First-principles data

cubic HfN(100) on top of C-type Lu2O3(100) by r2SCAN+rVV10 → minimum atom–atom distance between film and substrate 2.02 Å, dipole-induced potential shift at the interface 0.77 eV
hexagonal Sr3Al4Sn2 in No. 189 by DFT-r2SCAN → real part of the dielectric constant at a wavelength of 633 nm -2.0, imaginary dielectric function ε2(633 nm) 29
orthorhombic Ba2SrO3 in No. 71, native Sr interstitial (Sr_i) by DFT-HSE06 (remark: further charges may be stable) → trap level Et − Ev (1+/2+) 3.53 eV, trap depth Ec − Et (1+/2+) 0.02 eV, trap level Et − Ev (0/1+) 3.54 eV, trap depth Ec − Et (0/1+) 0.00 eV
AlRh2O6 in P42/mnm by DFT-r2SCAN → number of electrons in occupied 3p states per Al atom 0.6, occupied Al 3p band center relative to the Fermi level -5.16 eV, number of electrons in occupied 4d states per Rh atom 6.9, occupied Rh 4d band center relative to the Fermi level -3.56 eV, number of electrons in occupied 2p states per O atom 4.9, occupied O 2p band center relative to the Fermi level -3.91 eV
tetragonal ordered Sn0.25Ge0.25Si0.5 in No. 122 by DFT-HSE06 → computed minimum direct energy gap 1.19 eV, computed fundamental gap including spin–orbit effects 0.96 eV
tetragonal Ti5WRe4 in No. 123, under 4 GPa by DFT-HSE06 → density of states N(E) averaged over approximately EF ± 0.2 eV 0.778 states/eV per atom, Voigt–Reuss–Hill shear modulus 50.59 GPa, VRH Young's modulus 142.2 GPa, elastic modulus C11 359.2 GPa, elastic modulus C12 211.8 GPa, elastic modulus C13 206.0 GPa
Y1.5La0.5O3 in No. 206, random alloy by DFT-r2SCAN → ΔHf -3.80 eV atom⁻¹
Cs3NaMo2S8 in P-3m1 by r2SCAN+rVV10 → EFG tensor eigenvalue Vzz for Na -0.28 ×10²¹ V/m², asymmetry parameter of the electric field gradient at Na 0.00, absolute value of the nuclear quadrupole coupling constant of sodium 0.698 MHz, highest pure quadrupole resonance frequency of sodium 0.349 MHz, EFG tensor eigenvalue Vzz for Mo -2.12 ×10²¹ V/m², asymmetry parameter of the electric field gradient at Mo 0.00
orthorhombic TlTiTaO5 in No. 62 by r2SCANh (remark: without LO-TO splitting) → highest-frequency Γ mode without LO–TO splitting 912 1/cm
tetragonal BaLa2ZnO5 in No. 140, vacancy on the O sublattice (V_O), Wyckoff position 4c at (0, 0, 0) by r2SCAN with HSE06 band edges (remark: further charges may be stable) → 0–0 transition energy for hole capture starting from charge state 0 2.83 eV, Franck–Condon shift for hole capture at charge 0 1.09 eV, luminescence peak if a centre of charge 0 captures a hole radiatively 1.74 eV, emission linewidth at 300 K for hole capture by the 0 charge state 0.61 eV
tetragonal Ca3Zn2 in No. 136 by DFT-r2SCAN → real part of the dielectric constant at a wavelength of 633 nm -13, imaginary dielectric function ε2(633 nm) 8.0
monoclinic AgAuTe in No. 12 by r2SCAN+rVV10 → plasma frequency ωp 2.04 eV, vF,rms 5.90 ×10⁵ m/s, resistivity–mean free path product (ρλ) 76.3 ×10⁻¹⁶ Ω m², minimum unscreened plasma frequency 1.89 eV, highest plasma frequency ωp in any direction 2.25 eV, ρλ product along the best axis 61.1 ×10⁻¹⁶ Ω m²
orthorhombic Ba3Mg9Ag2 in No. 71 by DFT-r2SCAN → atomic volume 29.8 A^3/atom
PtBr3 in R-3 by r2SCAN with spin–orbit coupling → valence-band spin splitting 0.00 meV, linear-in-k valence-band spin-splitting parameter 0.00 eV Å, spin splitting of the conduction band 0.00 meV, conduction-band spin-splitting coefficient α 0.00 eV Å
hexagonal MnAl2Si in No. 194 by r2SCAN+DMFT at 600 K with a fixed double counting, paramagnetic → charge gap of the paramagnetic DMFT solution 0.0 eV, DMFT mass enhancement 1.24, Sommerfeld constant per formula unit calculated within DMFT 4.7 mJ/(mol K²), largest unscreened (instantaneous) local moment along one axis within DMFT 1.78 Bohr magnetons, largest long-time local moment (z component, paramagnetic DMFT) 0.21 Bohr magnetons
fluor-topaz (Al2SiO4F2) by DFT-r2SCAN → number of electrons in occupied 2p states per F atom 5.7, F 2p-band center vs. VBM (occupied states) -3.96 eV
orthorhombic PtCu5Zn6 in No. 65 by DFT-r2SCAN → unscreened plasma energy of the conduction electrons 7.80 eV, lowest principal unscreened plasma frequency 7.38 eV, lowest plasmon energy ħω_pl 13.03 eV, Q_LSP (−ε′/ε″) at 633 nm 4.2, αs (opaque sample) 19 %, VLT (10 nm film) 55 %
CaMg(AsO4)F in C2/c, (100) surface, ending in O over O and CaMgAsF, from the bulk band edges by DFT-HSE06 → surface electron affinity 2.38 eV
trigonal Cs2NaRhH6 in No. 164 by DFT-r2SCAN → me* (∥ ab) 0.83 mₑ, effective mass of electrons along the crystallographic c axis 1.3 mₑ
tetragonal ZrS(001) on top of tetragonal Co2B(211) by r2SCAN+rVV10 → work of separation 2.09 J/m^2, minimum atom–atom distance between film and substrate 2.38 Å, contact potential difference Φ(ZrS) − Φ(Co2B) -1.66 eV
tetragonal Ca3BiP in No. 127 by r2SCAN+rVV10 shifted to the HSE06 gap → n∞ 3.15, high-frequency dielectric constant ε∞ 9.94, refractive index n (λ = 589 nm) 3.97, long-wavelength refractive-index anisotropy 0.065, birefringence at a wavelength of 589 nm 0.178, photon energy at which the direct absorption coefficient reaches 1 μm⁻¹ 1.25 eV
Sc2CoIr3Si4 in P-4m2 by DFT-r2SCAN → Bader partial charge averaged over Sc sites 1.69 e, Bader partial charge averaged over Co sites -0.32 e, Bader partial charge averaged over Ir sites -2.62 e, Bader partial charge averaged over Si sites 1.20 e
orthorhombic CsPrCdTe3 in No. 63 by r2SCAN+rVV10 → incompressibility 20 GPa
tetragonal CuMg2GaSe4 in No. 121, Se-site N (N_Se) by DD-RSH-CAM (remark: further charges may be stable) → trap level Et − Ev (1-/0) 1.74 eV, trap depth Ec − Et (1-/0) 1.30 eV
cubic RuAl(100) on top of tetragonal MoO2(001), fit 4 by r2SCAN+rVV10 → work of separation 3.50 J/m^2, minimum atom–atom distance between film and substrate 1.97 Å, contact potential difference Φ(RuAl) − Φ(MoO2) -0.128 eV
tetragonal Tl2CdSnTe4 in No. 121 by r2SCAN with spin–orbit coupling (remark: The undoped crystal's own electrons and holes change the coefficient by 10 μV/K or more up to 10¹⁸ per cm³ at 600 K and up to 10¹⁹ at 900 K, and the second set's often at heavier doping and lower temperature too. Those values, of which some even have their sign reversed, hang on the gap, and on giving electrons and holes the same relaxation time. r2SCAN usually makes a gap too narrow. HSE06 gives these bands a gap of 0.68 eV) → Sa (undoped, 300 K) -146 μV/K, Sa (undoped, 600 K) -86 μV/K, Sa (undoped, 900 K) -74 μV/K, Seebeck coefficient along c at zero doping and T = 300 K -801 μV/K, Seebeck coefficient along c at zero doping and T = 600 K -442 μV/K, Seebeck coefficient along c at zero doping and T = 900 K -296 μV/K
Ti8Au2C3N3 in P-3m1 by DFT-r2SCAN → volume-normalised absorption cross-section of a small spherical particle in water over 400–700 nm 19 μm²/μm³, volume-normalised absorption cross-section of a small spherical particle in water over 700–1350 nm 4.5 μm²/μm³
orthorhombic Sr2LaAu3 in No. 65 by DFT-r2SCAN → total DOS at the Fermi energy calculated with SOC 0.66 per eV per atom
γ′-Cu3Al(100) on top of tetragonal AlGaAs2(100) [zincblende (110)] by r2SCAN+rVV10 → minimum atom–atom distance between film and substrate 2.38 Å, dipole-induced potential shift at the interface 0.419 eV
monoclinic IrBiP in No. 14, at T = 300 K by DFT-r2SCAN → a-axis lattice thermal conductivity of a single 100 nm grain 8.4 W/(m K), b-axis κph within one 100 nm crystallite 10 W/(m K), c-axis lattice thermal conductivity of a single 100 nm grain 8.6 W/(m K)
ZrCu5/In2AsP(110) interface by DFT-r2SCAN → interfacial energy 0.44 J/m^2
triclinic Ca4Ti3SnSi4O20 in No. 2 by DFT-r2SCAN → elastic modulus c45 23.6 GPa, elastic modulus c46 -9.6 GPa, elastic modulus c56 -16.7 GPa